Simulation summary

Compound  Symmetry  Case  Functional  Result
MoON  P2_1/m  -  DFT (r2SCAN)  net magnetization 0.00 μB/atom
Pb2As3O6Br  P2_1/m  electrons as charge carriers  r2SCAN + SOC  S at carrier concentration 1e+18 cm⁻³ and T = 900 K -724 μV K⁻¹; S at carrier concentration 1e+19 cm⁻³ and T = 900 K -526 μV K⁻¹; S at carrier concentration 1e+20 cm⁻³ and T = 900 K -328 μV K⁻¹; S at carrier concentration 1e+21 cm⁻³ and T = 900 K -138 μV K⁻¹
Ba3Sr9Al4O16F4  P422  T = 300 K  DFT (r2SCAN)  upper cut-off frequency enclosing 50% of the integrated spectral thermal conductivity κ(ω) for 100 nm grains 80 cm-1; upper cut-off frequency enclosing 90% of the integrated spectral thermal conductivity κ(ω) for 100 nm grains 379 cm-1
Cs2RbPu3F12  R-3m  -  r2SCAN shifted to the HSE06 gap  long-wavelength index of refraction 1.46; ε_inf 2.14; refractive index at 589 nm 1.48; optical birefringence (λ → ∞) 0.013; 589 nm birefringence 0.005; Abbe number 30
HfNi4S4  I-42m  -  DFT (r2SCAN)  cell volume per atom 16.4 A^3/atom
Tl3LaTm2Te6  C2/m  -  r2SCAN+rVV10 shifted to the HSE06 gap  n (E ∥ b, λ = 589 nm) 3.42; real part of the refractive index at 589 nm with the electric field 6° off the a axis 3.43; refractive index at 589 nm nearly normal to the ab plane 3.48
BaIn4I6  Cm  -  r2SCAN+rVV10  occupied I 5p band center relative to the valence band maximum -2.49 eV
Y5Sn3  P63/mcm  -  DFT (r2SCAN)  plasma frequency 1.61 eV; square root of the mean-square Fermi velocity 2.37 ×10⁵ m/s; figure of merit ρ0λ 48.6 ×10⁻¹⁶ Ω m²; min. plasma freq. 1.51 eV; maximum plasma frequency 1.79 eV; figure of merit ρλ along the optimal transport axis 36.9 ×10⁻¹⁶ Ω m²